With DFT (PBEsol), we obtain for MgCd₅Se₃Te₃ (P3m1) (remark: doubtful) a lattice thermal conductivity across the c axis at 300 K of 3.813 W/(m K).
With DFT (r2SCAN), we obtain for the neutral P vacancy (site 3 of 3) in Ga₇P₃Sb₄ (Cm) (42-site supercell) a mean outward shift of the defect site's first shell of neighbours of -0.570 Å and a largest shift of a host atom of 2.292 Å.
With DFT (r2SCAN), we obtain for PdCa₃ (Cmcm) an elastic constant (C44) of 11.1 GPa, an elastic constant (C55) of 19.3 GPa and an elastic constant (C66) of 15.5 GPa.
With DFT (r2SCAN), we obtain for Zn₉LaSr₂ (R3̄m) (remark: metallic, and in good metals electrons carry most of the heat) a bulk over shear modulus of 2.63, a longitudinal sound speed of 3.71 km/s, a transverse sound speed of 1.86 km/s, a mean sound speed of 2.09 km/s, a Debye temperature of 229 K and a minimum lattice thermal conductivity of 0.56 W/(m K).
With r2SCAN+rVV10, we obtain for ThNa₃Br₇ (Cm) an energy above hull of 57 meV/atom, a cohesive energy of 3.65 eV/atom, a density of 3.90 g/cm³ and a formation energy with spin-orbit coupling of -1.821 eV/atom.
Calculations on SnHgRb₂Te₄ (I4̄2m) with DFT (r2SCAN) yield a net magnetic moment of 0.00 μB per atom.
With r2SCAN+rVV10, we obtain for ZnCdTeSe (R3m) a mean on site force constant (Cd) of 86 N/m, a mean on site force constant (Zn) of 90 N/m, a mean on site force constant (Te) of 121 N/m and a mean on site force constant (Se) of 124 N/m.
With vdW-DF2, we obtain for Fe2MnSi (Fm-3m) a formation energy of -0.15 eV per atom.
With HSE06+BSE, we obtain for wurtzite BeO (under biaxial strain of -1.5% in the (112̄0) plane) a binding energy of the lowest direct exciton of 0.667 eV, an energy of the lowest bright exciton of 9.073 eV and a refractive index at 589 nm with excitons of 1.789. Measurements on unstrained BeO (hexagonal, P63mc) find a refractive index of 1.719 (293 K). Measurements on unstrained BeO (wurtzite, P63mc) find an exciton binding energy of 175 meV.
Calculations on Ag₄Ca₃Ge₄ (Immm) with DFT (r2SCAN) yield a mean Bader charge (Ca) of 1.40 e, a mean Bader charge (Ag) of -0.36 e and a mean Bader charge (Ge) of -0.69 e.
Calculations on MnZr₂Si₂ (P4/mbm) with DFT (r2SCAN) yield a magnetisation of 0.37 T and a spin polarisation at Fermi level of -39 %.
Calculations on IrRuMnV (F4̄3m) with DFT (r2SCAN) yield a net magnetic moment of 0.00 μB per atom.